hexagonal AgKSe [#194] / r2SCAN+rVV10 / density: 4.73 g/cm³ / energy above competing phases: -20 meV/atom / cohesive energy: 3.07 eV/atom; vs lab value: AgKSe (PbFCl type, P4/nmm): density = 4.84 g/cm³ (X-ray density, X-ray diffraction)
BaBiF6 [P1] / G0W0 from HSE06 / least direct gap by G0W0 from HSE06: 5.00 eV / excess of the least direct gap over the band gap by G0W0 from HSE06: 0.18 eV